DFT results

Crystal; Space group; Functional; Average volume per atom [A^3/atom]
HgIn4Br4; C2/m; r2SCAN+rVV10; 34